Simulation summary

At the DFT-LDA level, Zr5CN4 (R-3m) shows a cell volume (hexagonal axes, 30 atoms) of 352.8 Å³.
According to DFT (PBEsol), the tantalum boride Ta3B4 (Immm) has a volume of the conventional unit cell (14 atoms) of 142.9 Å³.
At the r2SCAN meta-GGA level, the mercury zinc beryllium telluride HgZn6BeTe8 (P-42m) shows a cell volume (16 atoms) of 456.2 Å³ and a volume per atom of 28.51 Å³.
At the DFT (PBE) level, HfO2 (I41/amd) shows a cell volume V (12 atoms) of 358.2 Å³ and a volume per atom of 29.85 Å³.
According to r2SCAN meta-GGA, MnNi3 (P63/mmc) has a unit cell volume (8 atoms) of 89.92 Å³.
According to DFT-LDA, the Ni-Ag-Ir compound NiAgIr2 (P4/mmm) has a cell volume V (4 atoms) of 54.27 Å³ and a volume per atom of 13.57 Å³.
At the PET-OMAD-S (machine-learned potential) level, the rubidium scandium telluride RbScTe2 (P6_3/mmc) shows a unit cell volume (8 atoms) of 262.1 Å³.
At the r2SCAN meta-GGA level, the Mn-Fe-In compound Mn2FeIn (P4/mmm) (remark: doubtful: it relaxed to a cell whose proportions differ from the given one's by over 8%) shows a cell volume of 63.08 Å³, a number of atoms in the cell of 4 and a volume per atom of 15.77 Å³.
At the r2SCAN meta-GGA level, Tl3PS4 (Pnma) shows a unit cell volume (Z = 4) of 887.7 Å³.
At the r²SCAN+D4 level, the Gd-Ag compound GdAg2 (I4/mmm) shows a unit cell volume (6 atoms) of 128.8 Å³ and a volume per atom of 21.47 Å³.
According to LAK, the titanium oxide TiO2 (P3_221) has a conventional cell volume (Z = 3) of 181.1 Å³.
At the optB88-vdW level, the lithium silver chloride Li3AgCl4 (Pm-3m) shows a unit-cell volume (8 atoms) of 152.8 Å³ and a volume per atom of 19.10 Å³.
According to DFT (PBEsol), CsRbK4Te2H2 (I4/mmm) has a unit cell volume (20 atoms) of 645.4 Å³.
According to SevenNet-l3i5 (machine-learned potential), the Eu-Ag-Mg compound Eu2AgMg (Amm2) (remark: doubtful: it relaxed to a cell whose proportions differ from the given one's by over 8%) has a conventional cell volume (8 atoms) of 253.0 Å³.
At the PET-MAD-S 1.6 (machine-learned potential) level, Li (I4/mmm) shows a unit cell volume (2 atoms) of 41.92 Å³ and a volume per atom of 20.96 Å³.
At the HSE06 hybrid DFT level, Al2ZnSe2S2 (C2) shows a unit cell volume (Z = 2) of 318.4 Å³.